| Crystal | Symmetry | Case | Method | Remark | Result | expt. |
|---|---|---|---|---|---|---|
| Cs2Cd2SnTe4 | C2/m | (010) surface, 9.3 Å film | r2SCAN+SOC | doubtful: it includes the strain energy of another functional's geometry | γ_surf 0.25 J/m^2 | - |
| Bi2CaHfO6 | R3 | - | r2SCAN | signs depend on the cell's orientation | EO coefficient r33 -12.5 pm/V; EO coefficient r13 -11.9 pm/V; EO coefficient r51 -10.6 pm/V; EO coefficient r22 -7.21 pm/V; EO coefficient r41 -4.06 pm/V; EO coefficient r11 -3.68 pm/V | - |
| InPt2Ti2 | P4/mbm | - | r2SCAN | - | ε2^inter(0.5 eV) 28; ε2^inter(0.75 eV) 42; ε2^inter(1 eV) 44; ε2^inter(1.25 eV) 35; ε2^inter(1.5 eV) 31; ε2^inter(2 eV) 26 | - |
| C4Cr2SiTi | P3m1 | - | SevenNet-0 (machine-learned potential) | doubtful: it relaxed to a cell whose proportions differ from the given one's by over 8% | GH 31.48 GPa; polycrystalline Young's modulus (Hill) 90.26 GPa; elastic stiffness c11 274.9 GPa; elastic stiffness c12 170.8 GPa; elastic stiffness c13 220.0 GPa; elastic stiffness c33 293.7 GPa | - |
| BiOSe | I4/mmm | - | r2SCAN | - | E_f -0.83 eV atom⁻¹ | - |
| B12BaSr | Fm-3m | - | r2SCAN | - | E_f -0.51 eV atom⁻¹ | - |
| BaF7MoZn | P2_1/c | - | r2SCAN | - | E_f -3.10 eV atom⁻¹ | - |
| Ba12PPt5 | C2/m | - | r2SCAN+rVV10 | - | E_f -0.70 eV atom⁻¹ | - |
| HgMoSe2 | P-6m2 | - | HSE06 | - | calculated electronic band gap 0.39 eV | - |
| AlCuS4Sn | Imma | - | r2SCAN with spin–orbit coupling | The undoped crystal's own electrons and holes change the coefficient by 10 μV/K or more up to 10¹⁸ per cm³ at 600 K and up to 10¹⁹ at 900 K, and the second set's often at heavier doping and lower temperature too. Those values, of which some even have their sign reversed, hang on the gap, and on giving electrons and holes the same relaxation time. r2SCAN usually makes a gap too narrow. HSE06 gives these bands a gap of 1.46 eV | Seebeck coefficient at zero doping and T = 600 K -182 μV/K; Seebeck coefficient at zero doping and T = 900 K -192 μV/K | - |
| LaNiSc2 (110) surface | P4/mmm | d_slab = 4.6 Å | PBEsol | - | calculated electronic band gap 0.00 eV | - |
| Sb2O3 (antimony trioxide) | Pnma | - | r2SCAN+rVV10 | - | self-trapping energy of the hole polaron 0.36 eV; STH level depth 1.21 eV | - |
| HfGa | I41/amd | - | r2SCAN | - | shear modulus G 87.2 GPa; E-modulus 215 GPa; ν 0.23; calculated density 11.2 g/cm³; modulus of hydrostatic compression 133 GPa; universal anisotropy factor AU 0.51 | - |
| Cd3HgTe4 | P-4m2 | Te(Hg) | DD-RSH-CAM | - | trap level Et − Ev (2+/1+) 0.29 eV; trap depth Ec − Et (2+/1+) 1.15 eV; trap level Et − Ev (1+/0) 0.48 eV; trap depth Ec − Et (1+/0) 0.96 eV; trap level Et − Ev (0/2−) 1.11 eV; trap depth Ec − Et (0/2−) 0.33 eV | - |
| FeNbRh2 | P4/mmm | - | r2SCAN with spin–orbit coupling | - | Nb orbital magnetic moment (spin quantization axis along c) -0.010 μB; Fe orbital magnetic moment (spin quantization axis along c) 0.052 μB; orbital magnetic moment of niobium with spins along the a axis -0.010 μB | - |
| AsCoPt5 | P4/mmm | - | r2SCAN | - | per-atom electron population of the occupied As(4p) states 3.5; As 4p-band center vs. EF (occupied states) -5.59 eV | - |
| Br5Cs2OTc | I4mm | - | r2SCAN+rVV10 shifted to the HSE06 gap | - | long-wavelength limit of the optical refractive index n∞ 1.94; high-frequency relative permittivity 3.77; n at 589 nm 2.07; optical birefringence (λ → ∞) 0.009; refractive-index anisotropy at 589 nm 0.007; photon energy hν at the 1 per micron onset of direct absorption 2.71 eV | - |
| Gd3Sc2Al3O12 | Ia-3d | - | r2SCAN | - | bulk elastic modulus 169 GPa | bulk modulus 191.6 GPa (garnet) |
| AlGe2La2 | C2/c | - | r2SCAN | - | Drude plasma frequency 2.82 eV; Fermi velocity vF (rms) 3.98 ×10⁵ m/s; bulk resistivity × electron mean free path 28.8 ×10⁻¹⁶ Ω m²; smallest principal plasma frequency 1.85 eV; maximum Drude plasma frequency 3.65 eV; ρλ product along the best axis 19.2 ×10⁻¹⁶ Ω m² | - |
| Ga2La5Sn5 | C2/m | - | r2SCAN | - | nearest-neighbour Ga–Sn distance 2.67 Å; first-neighbor distance r(Sn–Sn) 3.07 Å; nearest-neighbour La–Ga distance 3.24 Å; nearest-neighbour La–Sn distance 3.27 Å | - |
| Mg2NSn | R-3m | - | r2SCAN | - | electronic density of states N(EF) with SO coupling 0.25 per eV per atom | - |
| In3Ti4W | P4/mmm | - | r2SCAN | - | magnetization M 0.00 Bohr magnetons per atom | - |
| AgO8P2Ta | C2/m | Ag(3d5/2) photoemission peak | HSE06 | - | VBM-referenced binding energy (BE) 364.23 eV | - |
| Hf2N2O | P1 | - | r2SCAN shifted to the HSE06 gap | - | index of refraction at 30° to the b-axis for a wavelength of 589 nm 2.56; index of refraction at 52° to the a-axis for a wavelength of 589 nm 2.57; index of refraction at 40° to the a-axis for a wavelength of 589 nm 2.58 | - |